AlGa2Ag3Se6 in I-4, tetragonal by r²SCAN -> largest electro-optic tensor element rij 4.20 pm/V, (n³r)_max 79.8 pm/V, largest n³r divided by the dielectric constant along the field 8.13 pm/V
AuAgBaGeS4 in C2, monoclinic by r²SCAN and r²SCAN+rVV10 -> largest electro-optic tensor element rij 6.42 pm/V, (n³r)_max 94.8 pm/V, largest n³r divided by the dielectric constant along the field 8.69 pm/V
LaCaAsTe in R3m, rhombohedral by r²SCAN and r²SCAN+rVV10 -> largest electro-optic tensor element rij 1.74 pm/V, (n³r)_max 43.4 pm/V, largest n³r divided by the dielectric constant along the field 2.62 pm/V
LaMoO4Br in Pc by r²SCAN -> largest electro-optic tensor element rij 2.73 pm/V, (n³r)_max 24.9 pm/V, largest n³r divided by the dielectric constant along the field 1.55 pm/V